Calculated properties

Calculations on MoCoGe [Pnma] with r2SCAN meta-GGA yield a m(Mo) of 0.31 μB and a m(Co) of 0.72 μB.
With r2SCAN meta-GGA, we obtain for Sr2ReO3N [Cmcm] a m(Re) of 0.19 μB and a m(N) of -0.04 μB.
With r2SCAN meta-GGA, we obtain for NiPd<sub>4</sub>Pt [P2/m] a m(Ni) of 1.22 μB and a m(Pt) of 0.36 μB.
With r2SCAN meta-GGA, we obtain for NiRh4CuIn2 [P4/mmm] a m(Ni) of 1.18 μB and a m(Rh) of 0.40 μB.